Task: estimate the PBEsol result for O4 Ti1 V1 (Pmc2$_1$) (-0.75% biaxial strain in the (001) plane).
Answer: average DOS within approximately ±0.4 eV of the Fermi level 0.235 states/eV per atom, spin polarization near the Fermi level 72.78 %, maximum local spin moment 0.964 μB, energy difference ΔE with respect to the unstrained lattice 1.036 meV atom⁻¹ and average in-plane stress (σ$_{xx}$ + σ$_{yy}$)/2 (tensile > 0) -1.099 GPa

Task: estimate the r2SCAN result for substitutional Co on the Rh site (CoRh) in In2 Rh1 (P4/mmm) (1 in 8).
Answer: average DOS within approximately ±0.4 eV of the Fermi level 0.481 states/eV per atom

Q: What does HSE06 give for substitutional Sc on the Pd site (ScPd) (4-fold site) in palladium silicide (P31m) (1 in 18)?
A: The average DOS within approximately ±0.4 eV of the Fermi level is 0.176 states/eV per atom.

Q: What does HSE06 give for substitutional P on the As site (PAs) in As2 Ba1 Cu6 (P4/mmm) (1 in 8)?
A: The average DOS within approximately ±0.4 eV of the Fermi level is 0.167 states/eV per atom.

Task: estimate the vdW-DF result for Co1 Ga2 Ni1 (P4/mmm) (P4/mmm order with 33% unlike pairs).
Answer: average DOS within approximately ±0.4 eV of the Fermi level 0.501 states/eV per atom

Task: estimate the r2SCAN+SOC result for a neutral Mo-on-Sn antisite in V3Mo3Sn2 (R32) (32-atom cell).
Answer: average DOS within approximately ±0.4 eV of the Fermi level 0.589 states/eV per atom

Task: estimate the HSE06 result for a neutral Ag self-interstitial (Ag$_{i}$) in Ag7 Au4 Sb1 (C2/m) (36-atom cell).
Answer: average DOS within approximately ±0.4 eV of the Fermi level 0.218 states/eV per atom

Task: estimate the PBEsol result for In substituting for Ge (site 3 of 3) in Ca5Ge3O (Fmmm) (1 in 12).
Answer: average DOS within approximately ±0.4 eV of the Fermi level 0.539 states/eV per atom

Task: estimate the PBEsol result for a neutral Mo-on-Ti antisite in HfTiMo2N2 (Pm) (24-atom cell) (remark: doubtful: the average over energy may be far from the value at the Fermi level itself, and can even change the other way).
Answer: average DOS within approximately ±0.4 eV of the Fermi level 0.493 states/eV per atom

Task: estimate the PBEsol result for Co4 Mn3 Ni5 (Pmm2).
Answer: average DOS within approximately ±0.4 eV of the Fermi level 1.398 states/eV per atom, spin polarization near the Fermi level 27.91 % and maximum local spin moment 2.592 μB

Task: estimate the r2SCAN result for Se substituting for B (site 4 of 4) in W3CrB4 (P1) (1 in 16).
Answer: average DOS within approximately ±0.4 eV of the Fermi level 0.424 states/eV per atom

Q: What does r2SCAN give for a neutral Ga-on-Pt antisite (GaPt) (next to 4 Hf and 8 Pt) in Ga1 Hf1 Pt6 (P4/mmm) (32-atom cell)?
A: The average DOS within approximately ±0.4 eV of the Fermi level is 0.299 states/eV per atom.

Q: What does LDA give for Al2 Ga1 Ir6 Zn3 (Immm) (+2.4% shear strain between [001] and [010])?
A: The average DOS within approximately ±0.4 eV of the Fermi level is 0.317 states/eV per atom.

Task: estimate the PBEsol result for Ba3 Co1 Cu2 La6 (P$\bar{3}$1m) (P-31m order with 67% unlike pairs).
Answer: average DOS within approximately ±0.4 eV of the Fermi level 1.522 states/eV per atom

Task: estimate the PBEsol result for substitutional Al on the Ga site (AlGa) (5-fold site) in Ca2 Ga3 Ir4 Zn1 (P$\bar{4}$m2) (16.7% Al).
Answer: average DOS within approximately ±0.4 eV of the Fermi level 0.399 states/eV per atom

Q: What does r2SCAN-L give for substitutional H on the N site (H$_{N}$) (site 2 of 3) in N5 Nb4 V1 (P$\bar{6}$m2) (1 in 20)?
A: The average DOS within approximately ±0.4 eV of the Fermi level is 0.253 states/eV per atom.

Q: What does HSEsol+SOC give for substitutional Ca on the Ba site (CaBa) in Al6 Ba2 Cu1 Pd1 (R$\bar{3}$m) (1 in 8)?
A: The average DOS within approximately ±0.4 eV of the Fermi level is 0.232 states/eV per atom.

Task: estimate the N12 result for Cu4 Ge3 Sn1 Y2 (C222).
Answer: average DOS within approximately ±0.4 eV of the Fermi level 0.319 states/eV per atom

Task: estimate the PBEsol result for substitutional La on the Ca site (LaCa) in Ba3 Ca1 Pd1 (R$\bar{3}$m) (1 in 7) (remark: doubtful: two programs disagree under PBEsol).
Answer: average DOS within approximately ±0.4 eV of the Fermi level 1.107 states/eV per atom

Q: What does optB86b-vdW give for As1 Bi1 Hf4 Sb2 Ti4 (Amm2)?
A: The average DOS within approximately ±0.4 eV of the Fermi level is 0.684 states/eV per atom.

Task: estimate the PBEsol+SOC result for CoNi5Mg2C2 (I4/mmm).
Answer: average DOS within approximately ±0.4 eV of the Fermi level 0.686 states/eV per atom, maximum local spin moment 0.565 μB and largest single-atom μ$_{orb}$ (magnitude) 0.038 μB

Q: What does r2SCAN give for substitutional C on the B site (CB) in B1 In2 La1 Ru2 (P4/mmm) (1 in 4)?
A: The average DOS within approximately ±0.4 eV of the Fermi level is 0.376 states/eV per atom.

Q: What does PBEsol give for Ta8Co3NiAl12 (R-3m) (at 7.5 GPa)?
A: The average DOS within approximately ±0.4 eV of the Fermi level is 0.711 states/eV per atom.

Task: estimate the r2SCAN+SOC result for Ti substituting for Ta (6-fold site) in Ta3ZnC2 (P63/mmc) (1 in 24).
Answer: average DOS within approximately ±0.4 eV of the Fermi level 0.366 states/eV per atom

Q: What does HSEsol give for a neutral vacancy on the Ga sublattice (VGa) in Ga1 Zr2 (P6$_3$/mmc) (36-atom cell)?
A: The average DOS within approximately ±0.4 eV of the Fermi level is 0.765 states/eV per atom.

Task: estimate the HSE06 result for Hf2 K1 O6 Pb1 (C2/c).
Answer: average DOS within approximately ±0.4 eV of the Fermi level 0.157 states/eV per atom

Task: estimate the PBEsol result for Pb1 Pd1 Y2 (P2$_1$/m).
Answer: average DOS within approximately ±0.4 eV of the Fermi level 0.546 states/eV per atom

Q: What does HSEsol give for Ba2 Ga3 Sn1 (Pmm2)?
A: The average DOS within approximately ±0.4 eV of the Fermi level is 0.368 states/eV per atom.

Q: What does r2SCAN+SOC give for substitutional Ta on the Y site (TaY) in yttrium tetraboride (P4/mbm) (1 in 8)?
A: The average DOS within approximately ±0.4 eV of the Fermi level is 0.126 states/eV per atom.

Task: estimate the r2SCAN result for Cu2 Rh7 Sr3 (R$\bar{3}$m) (at 5 GPa).
Answer: average DOS within approximately ±0.4 eV of the Fermi level 1.016 states/eV per atom

Task: estimate the TM result for substitutional As on the Mn site (AsMn) in L12 MnPt$_3$ (Pm$\bar{3}$m) (1 in 8).
Answer: average DOS within approximately ±0.4 eV of the Fermi level 0.761 states/eV per atom, spin polarization near the Fermi level 21.54 %, net spin magnetic moment per cell 31.31 μB and maximum local spin moment 3.851 μB

Task: estimate the OFR2 result for substitutional Si on the Sn site (SiSn) in Ru2 Sn1 Zr1 (Fm$\bar{3}$m) (1 in 8).
Answer: average DOS within approximately ±0.4 eV of the Fermi level 0.229 states/eV per atom